Formula  Symmetry  Theory  Result
La8Bi5Se  I-4  r2SCAN+rVV10  unit cell volume (Z = 2) 919.0 Å³
triclinic Ba$_{2}$PbGe$_{2}$O$_{7}$  P-1  r2SCAN+rVV10  unit cell volume (24 atoms) 423.4 Å³
rhombohedral RbPF$_{6}$ (rubidium hexafluorophosphate)  R-3  r2SCAN  volume of the conventional unit cell (hexagonal axes, Z = 3) 340.1 Å³
hexagonal FeCo$_{2}$  P-6m2  SevenNet-0 (machine-learned potential)  unit cell volume 66.54 Å³; number of atoms in the cell 6
orthorhombic LiRaPt$_{2}$Al$_{2}$  Cmmm  r2SCAN+rVV10  conventional cell volume (12 atoms) 254.6 Å³; volume per atom 21.22 Å³
YAgW2O8  P-1  r2SCAN  cell volume V (Z = 1) 154.3 Å³; volume per atom 12.86 Å³
4H-silicon carbide  -  PBE  volume of the unit cell 83.98 Å³; number of formula units Z 4
cubic RbVBr$_{6}$  F-43m  HSE06  conventional cell volume 1183 Å³; number of atoms in the cell 32
trigonal Zr$_{2}$TaC$_{3}$  P-3m1  PET-OMat-S (machine-learned potential)  cell volume 74.16 Å³; number of formula units Z 1
wurtzite boron nitride  -  PBE  unit cell volume (Z = 2) 23.84 Å³
monoclinic ordered BaSe$_{2.5}$S$_{0.5}$  C2  r2SCAN  volume of the unit cell (16 atoms) 515.0 Å³; volume per atom 32.19 Å³
monoclinic MnTiBr$_{5}$  C2/m  r2SCAN+U+rVV10  volume of the conventional unit cell (Z = 4) 790.7 Å³; volume per atom 28.24 Å³
MgPd3  Cmmm  PBE  conventional cell volume (Z = 2) 124.8 Å³
triclinic CuH$_{8}$C$_{10}$O$_{4}$F$_{6}$  P-1  r2SCAN+rVV10  volume of the conventional unit cell (29 atoms) 288.0 Å³; volume per atom 9.930 Å³
trigonal Sr$_{2}$NiF$_{6}$  P-3m1  SCAN+rVV10  cell volume V 111.4 Å³; number of atoms in the cell 9
orthorhombic PtPd  Pmmn  rev-vdW-DF2  unit cell volume (4 atoms) 60.50 Å³
orthorhombic HfIr$_{2}$  Pnma  r2SCAN  conventional cell volume 192.2 Å³; number of atoms in the cell 12; volume per atom 16.02 Å³
TiMgGa  P63/mmc  r2SCAN+D3(BJ)-ATM  cell volume (Z = 2) 100.5 Å³
tetragonal Er$_{10}$Pb$_{4}$C$_{3}$  I4/mmm  r2SCAN  volume of the conventional unit cell 808.2 Å³; number of atoms in the cell 34; volume per atom 23.77 Å³
cubic boron arsenide  -  r2SCAN+rVV10  conventional cell volume 108.9 Å³; number of formula units Z 4
tetragonal SrZr$_{2}$TeS$_{3}$  I4/mmm  r2SCAN+rVV10  cell volume (28 atoms) 692.2 Å³
tetragonal ScPdCuGe$_{2}$  I-4m2  LDA  unit cell volume 157.0 Å³; number of formula units Z 2
Ru2CuAl2  I4mm  PET-OMat-S (machine-learned potential)  cell volume V 133.6 Å³; number of atoms in the cell 10; volume per atom 13.36 Å³
RbMnO4  Pnma  r2SCAN  volume of the conventional unit cell (Z = 4) 410.4 Å³
cubic NiAsP  P2$_{1}$3  r2SCAN  cell volume 175.2 Å³; number of atoms in the cell 12; volume per atom 14.60 Å³
rhombohedral SrGaAsO  R3m  r2SCAN  conventional cell volume (hexagonal axes, 12 atoms) 251.5 Å³
rhombohedral Cd$_{3}$Hg$_{2}$STe$_{4}$  R3m  PET-OMat-S (machine-learned potential)  unit-cell volume (hexagonal axes) 1034 Å³; number of atoms in the cell 30
orthorhombic WCr$_{3}$O$_{8}$  Cmmm  MACE-MPA-0 (machine-learned potential)  unit-cell volume 258.1 Å³; number of formula units Z 2; volume per atom 10.76 Å³
rhombohedral IrCoGe$_{2}$Si$_{2}$  R-3m  PBEsol  volume of the conventional unit cell (hexagonal axes) 267.5 Å³; number of formula units Z 3; volume per atom 14.86 Å³
LaPSe  Pnma  r2SCAN  cell volume 602.1 Å³; number of atoms in the cell 24
cubic PbTiO3  Pm-3m  PBE  volume of the unit cell (5 atoms) 62.41 Å³; volume per atom 12.48 Å³
monoclinic CoSn$_{2}$O$_{2}$F$_{3}$  P2$_{1}$/c  r2SCAN+U+rVV10  unit-cell volume (64 atoms) 930.6 Å³; volume per atom 14.54 Å³